Computed values

Task: estimate the SOGGA11 result for Au2Al2SSe3 (space group C2) (remark: doubtful: it relaxed to a cell whose proportions differ from the given one's by over 8%).
Answer: cell volume V 476.5 Å³ and number of atoms in the cell 16

Q: What does HSE06+D3 give for As2S3 (space group P21/c)?
A: The cell volume V (Z = 4) is 435.4 Å³ and the volume per atom is 21.77 Å³.

Q: What does r2SCAN give for alpha-TiNI (space group Pmmn)?
A: The cell volume V is 130.0 Å³ and the number of atoms in the cell is 6.

Q: What does rev-vdW-DF2 give for Rh3Si2 (rhodium silicide) (space group C2/m)?
A: The cell volume V (10 atoms) is 141.6 Å³ and the volume per atom is 14.16 Å³.

Q: What does PBE+U give for Sr2YCr3O8 (strontium yttrium chromium oxide) (space group P4/mmm)?
A: The cell volume V (Z = 1) is 178.5 Å³.

Task: estimate the r2SCAN+U result for Sc2In4O9 (space group P-3c1).
Answer: cell volume V (30 atoms) 372.3 Å³ and volume per atom 12.41 Å³

Q: What does r2SCAN give for Sc6SiSe3S2 (space group C2/m)?
A: The cell volume V (Z = 2) is 469.4 Å³.

Q: What does r2SCAN give for Tl2PbTeBr2 (space group P3m1)?
A: The cell volume V (Z = 1) is 219.9 Å³ and the volume per atom is 36.65 Å³.